Calculated properties

CsNaAu (I4/mmm)
functional: r²SCAN
Au-5d N(EF) per eV per Au atom: 0.015

anti-PbCl2-type Rb2S, wavelength: 266, thickness: 1000, diameter: 30, bias: 2, gap: G0W0, bands: semilocal
functional: G₀W₀@r2SCAN, with r2SCAN's spin-orbit correction
computed energy gap of the photodiode's absorbing layer: 4.06 eV

NdPdBi (F-43m)
functional: r2SCAN+rVV10 and r2SCAN
maximum longitudinal piezoelectric stress coefficient: 0.32 C m⁻²
maximum longitudinal piezoelectric coefficient d33*: 4.1 pC/N
maximum piezoelectric strain constant in shear: 7.1 pC/N
magnitude of the hydrostatic piezoelectric coefficient dh: 0.0 pC/N
max. longitudinal piezo voltage constant g: 21.0 mV m/N
largest electromechanical coupling k_t²: 0.4 %

CdTe(110) [F-43m]/BAs(100) [F-43m] junction, lattice match 2
functional: r2SCAN+rVV10
ideal work of separation: 1.07 J/m^2
shortest distance across the interface: 2.42 Å
dipole potential step across the interface: -0.438 eV

melilite-type Ba2MgGe2O7, aluminum replacing magnesium, in the growth that favours it most
functional: r2SCAN with HSE06 band edges
defect formation energy at mid-gap: -0.99 eV

BiCdSe2Br (Pnma)
functional: r2SCAN+rVV10
Vzz at the Bi nucleus: -26.6 ×10²¹ V/m²
Bi quadrupolar asymmetry parameter ηQ: 0.04
Bi quadrupolar coupling constant CQ (absolute value): 272 MHz
highest pure quadrupole resonance frequency of bismuth: 45.3 MHz
Vzz at the Cd nucleus: -6.43 ×10²¹ V/m²
Cd quadrupolar asymmetry parameter ηQ: 0.21

MnRh5Ga4 (P4/mmm)
functional: r²SCAN
Mn-3d N(EF) per eV per Mn atom: 0.12
Rh-4d N(EF) per eV per Rh atom: 0.22
Ga-4s N(EF) per eV per Ga atom: 0.039
Ga-4p N(EF) per eV per Ga atom: 0.095

CuSnAsTe (R3m)
functional: r²SCAN
min. optical phonon freq. at Γ (imag. as negative): 41.09 cm^-1

Al0.25Ga0.75As0.125Sb0.875/Al0.75Ga0.25As0.375Sb0.625 heterojunction, pseudomorphic on GaSb(001)
functional: HSE06 with spin–orbit coupling
CBM of the second layer relative to the first layer: 0.126 eV
VBM of the first layer relative to the second layer: 0.313 eV
computed band gap of the first layer: 0.796 eV
computed band gap of the second layer: 1.24 eV

Pb2SeTe (Pmm2), +2.4% uniaxial strain along [010]
functional: LDA
min. optical phonon freq. at Γ (imag. as negative): -54.83 cm^-1

CsPO2S (P-1)
functional: r2SCAN+rVV10
electron band mass: 0.50 m_e

Al2Ti7O15 (P-1)
functional: r2SCAN+U
mean Bader basin volume V_Bader of Al: 3.6 Å³
mean Bader basin volume V_Bader of Ti: 7.5 Å³
mean Bader basin volume V_Bader of O: 12.9 Å³

TiMo2 (I4/mmm)
functional: r²SCAN
reflectivity at 450 nm: 61 %
reflectivity at 550 nm: 59 %
reflectivity at 633 nm: 61 %
reflectivity at 650 nm: 61 %

SrIrSn (C2/m)
functional: r²SCAN
B0: 52 GPa

LaAuZn2Si (Imm2)
functional: r²SCAN
B0: 97 GPa

LaNi3ZnAl (P2/m)
functional: MACE-MPA-0 (machine-learned potential)
min. optical phonon freq. at Γ (imag. as negative): 77.38 cm^-1

Ta3B2(100) [P4/mbm]/Nb2C(100) [Pnma] junction
functional: r2SCAN+rVV10
ideal work of separation: 5.18 J/m^2
shortest distance across the interface: 2.17 Å
CPD: 0.09 eV

Cu2ZnHfS4 (P-42m)
functional: LDA
mean atomic volume: 18.7 Å³/atom

Pt4GeSi (P4/mmm), neutral Si vacancy, 24-atom cell, from the pure elements
functional: PBEsol
defect formation energy: 3.40 eV

AgZn2Al6 (C2/c)
functional: r²SCAN
Bader partial charge averaged over Ag sites: -1.30 e
Bader partial charge averaged over Zn sites: -0.75 e
Bader partial charge averaged over Al sites: 0.47 e

α-SnO (P4/nmm), C on O's site
functional: r2SCAN+rVV10 with HSE06 band edges
remark: further charges may be stable
(-/2-) CTL above the VBM: 0.20 eV
(-/2-) CTL below the CBM: 0.08 eV

Hf6IrAs2 (P-62m)
functional: r²SCAN
B0: 149 GPa

Cu(110) [Fm-3m]/Ag3AsSe3(11-20) [R3c] junction
functional: r2SCAN+rVV10
remark: this method failed a lab check: work of separation
ideal work of separation: 1.79 J/m^2

Zr2Pt9In (P4/mmm)
functional: r²SCAN
density of states at the Fermi level: 0.34 per eV per atom